[DFT (r2SCAN)] TiNbRu₃Al (Amm2): conventional cell volume = 174.6 Å³, number of atoms in the cell = 12
[SevenNet-0 (machine-learned potential)] K2AgCuTe2 (P-6m2): conventional cell volume = 190.1 Å³, number of atoms in the cell = 6
[DFT (r2SCAN)] Ba3SrTa2O9 (P63/mmc): conventional cell volume (Z = 2) = 498.3 Å³
[DFT (PBEsol)] TiV₂C₂ (R3̄m): conventional cell volume (hexagonal axes, 15 atoms) = 155.3 Å³
[SevenNet-l3i5 (machine-learned potential)] LiNbO₂ (P6̄m2): conventional cell volume = 165.3 Å³, number of atoms in the cell = 16
[DFT (r2SCAN)] Li₄Ni₃Zn₃ (R3m): conventional cell volume (hexagonal axes, Z = 3) = 361.5 Å³
[DFT (PBE)] L12 YAl₃: conventional cell volume = 77.41 Å³, number of atoms in the cell = 4
[PET-OMat-S (machine-learned potential)] C40 CrSi₂: conventional cell volume (Z = 3) = 106.9 Å³
[DFT (PBEsol)] Pb₃Cu₂In₂ (P2/m): conventional cell volume (Z = 1) = 162.9 Å³, volume per atom = 23.27 Å³
[DFT (PBEsol)] Dy2BiO2 (I4/mmm): conventional cell volume = 197.9 Å³, number of atoms in the cell = 10
[rMS-RPBEl] Y₃N₂ (C2/m): conventional cell volume = 186.4 Å³, number of formula units Z = 2
[DFT (r2SCAN)] Ni₃Sb (Pmmn): conventional cell volume = 100.2 Å³, number of atoms in the cell = 8, volume per atom = 12.53 Å³
[N12-SX] CaAl2Bi2 (R-3m): conventional cell volume (hexagonal axes) = 447.1 Å³, number of formula units Z = 3
[PET-MAD-S 1.6 (machine-learned potential)] IrRhCuSi (F4̄3m): conventional cell volume (16 atoms) = 201.6 Å³
[DFT (PBEsol)] Mg₄Sn₃Se₅Te₂ (R3m): conventional cell volume (hexagonal axes, Z = 3) = 1028 Å³
[DFT (r2SCAN)] hexagonal delafossite YCuO₂: conventional cell volume (Z = 2) = 122.5 Å³